Calculated properties

formula  symmetry  theory  cell volume (Z = 1) [Å³]  volume per atom [Å³]
CaPbNb2O6  P4/mmm  SevenNet-0 (machine-learned potential)  135.0  13.50